Calculated properties

Ru2GeSi (Fm-3m, #225), (110) face, thickness t = 8.4 Å | r²SCAN+SOC (remark: doubtful) | density of states within about 0.2 eV of the Fermi level: 0.387 states/eV per atom